Simulation summary

| compound | symmetry | case | functional | electronic heat capacity coefficient γ [mJ/(mol K²)] |
|---|---|---|---|---|
| MgHf2Ti | P4/mmm | - | PBEsol+DMFT | 11.652 |
| Ti2IClBr4 | Pm, monoclinic | on the lattice of Zr2IClBr4 | PBEsol+DMFT | 64.504 |
| CuPdN2 | I-42d, tetragonal | - | PBEsol+DMFT | 5.352 |
| WMo2Ru2 | Fmm2, orthorhombic | - | PBEsol+DMFT | 13.785 |